DFT results

PBE+U run on NaCr3O2F6 (space group P2_1/c, monoclinic) (remark: another spin order may be lower) finished: magnetic moment = 3.0 μB per formula unit
r2SCAN+rVV10 run on Cs2K4Co2O5 (space group P4_2/mnm, tetragonal) finished: magnetic moment = 0.00 μB per formula unit
HSE run on CaTeO3 (space group P2_1, monoclinic) finished: magnetic moment = 0.00 μB per formula unit
r2SCAN+U run on CoTaWO6 (space group P4_2nm, tetragonal) finished: magnetic moment = 0.00 μB per formula unit
r²SCAN run on PON (space group P3_2, trigonal) finished: magnetic moment = 0.00 μB per formula unit
GGA-PBEsol run on Zr2Fe2Sn (space group P4/mbm, tetragonal) (remark: the magnetic order is undecided) finished: magnetic moment = 2.72 μB per formula unit
r2SCAN+rVV10 run on InSbO3 (space group R-3, rhombohedral) finished: magnetic moment = 0.00 μB per formula unit
r²SCAN run on VIr2 (space group P4/mmm) finished: magnetic moment = 0.00 μB per formula unit
r²SCAN run on NbNiAl (space group Amm2) finished: magnetic moment = 0.65 μB per formula unit
r2SCAN+rVV10 run on HgZn2Se3 (space group Cc, monoclinic) finished: magnetic moment = 0.00 μB per formula unit
r2SCAN+U run on huntite-type YFe3(BO3)4 (space group R32, rhombohedral) finished: magnetic moment = 0.00 μB per formula unit
r2SCAN+D4 run on Ta3Te4Se2 (space group C2/m) finished: magnetic moment = 0.00 μB per formula unit